Formula & Symmetry & Case & Method & Remark & Result \\
\hline
Rb$_{2}$NpO$_{2}$Br$_{4}$ & C2/m & - & r²SCAN+U & - & magnitude of m$_{s}$(Np) with SOC 0.75 μB \\
Bi$_{3}$FeO$_{7}$ & P2$_{1}$ & - & r²SCAN+U & - & modulus of elasticity in shear 50.7 GPa; Young's modulus (Y) 130 GPa; Poisson ratio (ν) 0.29; ρ$_{calc}$ 8.61 g cm⁻³; bulk modulus (K) 101 GPa; universal anisotropy 0.26 \\
CaYRhAg & P4mm & - & r2SCAN meta-GGA & - & Fermi-level density of states 0.62 per eV per atom \\
Ti$_{2}$Fe$_{4}$GeSi & P4/mmm & - & evGW0 & - & theoretical band-gap energy 0.73 eV \\
Ti$_{4}$InGeC$_{2}$ & P$\bar{6}$m2 & - & r2SCAN meta-GGA & - & V$_{zz}$ at the In nucleus -22.9 ×10²¹ V/m²; In quadrupolar asymmetry parameter η$_{Q}$ 0.00; abs(C$_{Q}$) for In 428 MHz; highest-frequency In NQR line 71.4 MHz; V$_{zz}$ at the Ge nucleus -22.2 ×10²¹ V/m²; Ge quadrupolar asymmetry parameter η$_{Q}$ 0.00 \\
HgCdTe$_{2}$ & Pmn2$_{1}$ & - & r²SCAN+rVV10 & - & Bader volume averaged over Hg sites 29.7 Å3; Bader volume averaged over Cd sites 24.6 Å3; Bader volume averaged over Te sites 42.1 Å3 \\
Pb$_{2}$SnZnS$_{4}$ & P4/mmm & - & r2SCAN meta-GGA & - & harmonic mean of the directional hole effective masses 0.157 m_e; median of the optical transition energies 3.050 eV \\
Mg$_{3}$PdAl$_{3}$Si$_{2}$ & P$\bar{6}$2m & - & r2SCAN meta-GGA & - & V$_{zz}$ at the Mg nucleus -0.58 ×10²¹ V/m²; Mg quadrupolar asymmetry parameter η$_{Q}$ 0.18; abs(C$_{Q}$) for Mg 2.79 MHz; highest-frequency Mg NQR line 0.830 MHz; V$_{zz}$ at the Pd nucleus 5.54 ×10²¹ V/m²; Pd quadrupolar asymmetry parameter η$_{Q}$ 0.00 \\
Pb$_{2}$As$_{3}$O$_{6}$Br (001) & P2$_{1}$/m & outermost layer Br, subsurface As, from the bulk band edges & HSE06 hybrid DFT & - & surface electron affinity 2.45 eV \\
Mg$_{5}$IrAu & P4/mmm & - & r2SCAN meta-GGA & - & volume 19.1 A^3/atom \\
FeTaO$_{4}$ & C2/m & - & r²SCAN+U & - & bulk modulus divided by modulus of rigidity 2.89; P-wave velocity V$_{P}$ 6.49 km/s; transverse elastic wave velocity v$_{t}$ 3.16 km/s; average elastic wave velocity v$_{m}$ 3.55 km/s; T$_{Debye}$ 452 K; minimum lattice thermal conductivity 1.3 W/(m·K) \\
Ca$_{2}$ZnNSb & P4/mmm & - & r2SCAN meta-GGA & - & theoretical band-gap energy 0.00 eV \\
Ti$_{2}$Mo$_{2}$S$_{5}$Se$_{3}$ & P3m1 & - & HSE06+D3(BJ) & - & E$_{form}$ -1.11 eV per atom \\
HoCuIn & P$\bar{6}$2m & - & r2SCAN meta-GGA & - & modulus of elasticity in shear 45.2 GPa; Young's modulus (Y) 115 GPa; Poisson ratio (ν) 0.28; ρ$_{calc}$ 9.28 g cm⁻³; bulk modulus (K) 86.1 GPa; universal anisotropy 1.9 \\
ZnNiTe$_{3}$O$_{8}$ & C2 & - & r²SCAN+U & - & elastic stiffness constant C$_{11}$ 92.8 GPa; elastic stiffness constant C$_{12}$ 33.8 GPa; elastic stiffness constant C$_{13}$ 40.0 GPa; elastic stiffness constant C$_{22}$ 112 GPa; elastic stiffness constant C$_{23}$ 23.6 GPa; elastic stiffness constant C$_{33}$ 99.9 GPa \\
Ca$_{2}$HfSnN$_{4}$ & P2/m & - & r2SCAN meta-GGA & - & mean Bader effective charge Q$_{B}$ of Ca 1.45 e; mean Bader effective charge Q$_{B}$ of Hf 2.42 e; mean Bader effective charge Q$_{B}$ of Sn 2.02 e; mean Bader effective charge Q$_{B}$ of N -1.83 e \\
Sr2MgSb2 & Cmc21 & - & HSE06 + spin-orbit coupling & - & electrical conductivity per relaxation time σ/τ of the undoped material at 600 K 4.7e-05 ×10¹⁸ per Ω m s; electrical conductivity per relaxation time σ/τ of the undoped material at 900 K 0.0039 ×10¹⁸ per Ω m s \\
Hf2Fe2Zn & Immm & - & r2SCAN meta-GGA & - & net magnetic moment μ 0.00 μB per atom \\
SrCa$_{3}$Cu$_{2}$O$_{6}$ & Cm & - & r²SCAN shifted to the HSE06 gap & - & refractive index at 589 nm for light polarized along c 1.88; refractive index n at 589 nm for polarisation normal to (100) 2.03; index of refraction for b-polarized light (589 nm) 2.71 \\
PaHTeSe & R3m & - & r²SCAN+rVV10 & - & formation energy relative to the convex hull 0.0 meV atom⁻¹; cohesive energy (E$_{coh}$) 4.71 eV per atom; ρ$_{calc}$ 7.75 g cm⁻³; E$_{form}$ (SOC) -1.138 eV per atom \\
Sr2PdPt & R3m & - & HSE06 hybrid DFT & - & wavenumber of the lowest-lying optical phonon at the Brillouin zone centre (negative if imaginary) 73.04 cm⁻¹ \\
Pd$_{3}$Be$_{2}$I & I4/mmm & - & r2SCAN meta-GGA & - & net magnetic moment μ 0.00 μB per atom \\
CuAl2-type FeGe$_{2}$ & - & - & PET-OMat-S (machine-learned potential) & - & wavenumber of the lowest-lying optical phonon at the Brillouin zone centre (negative if imaginary) 132.6 cm⁻¹ \\
Ta$_{3}$MoAl$_{2}$C$_{2}$ & P3m1 & - & r2SCAN meta-GGA & - & volume 14.0 A^3/atom \\
Ca$_{2}$Pd$_{6}$Ge & P$\bar{3}$m1 & - & r2SCAN meta-GGA & - & Fermi-level DOS projected onto Ca 3d orbitals (per eV per Ca atom) 0.17; Fermi-level DOS projected onto Pd 4d orbitals (per eV per Pd atom) 0.14; Fermi-level DOS projected onto Ge 4s orbitals (per eV per Ge atom) 0.065; Fermi-level DOS projected onto Ge 4p orbitals (per eV per Ge atom) 0.34 \\
ScMgPd$_{2}$Ga$_{2}$ & P$\bar{3}$m1 & - & r2SCAN meta-GGA & - & per-atom electron population of the occupied Ga(4p) states 2.6; centroid of the occupied Ga 4p PDOS (E$_{F}$ = 0) -2.86 eV \\
TiRuWN$_{3}$ & P$\bar{6}$ & - & MS-B86bl & - & volume 9.9 A^3/atom \\
cubic AlP & - & - & r2SCAN meta-GGA & - & heat capacity per unit mass at 300 K 0.709 J/g·K \\
NaCu$_{4}$S$_{4}$ & P$\bar{3}$m1 & - & r2SCAN meta-GGA & - & 300 K resistivity of 8-nm-wide square nanowires calculated with the r²SCAN functional 32.6 uOhm cm \\
BaAgScSe3 & P21/m & self-trapped electron & r²SCAN+rVV10 & no self-trapped carrier was found & self-trapping energy 0.00 eV \\
K$_{2}$TcF$_{6}$ & P$\bar{3}$m1 & - & r2SCAN meta-GGA & - & net magnetic moment μ 0.00 μB per atom \\
Mo$_{6}$Fe$_{3}$PtN$_{2}$ & P2$_{1}$ & - & r2SCAN meta-GGA & - & ρλ product along the least favorable axis 42.2 ×10⁻¹⁶ Ω m²; charge-current spin polarization P$_{j}$ 20 % \\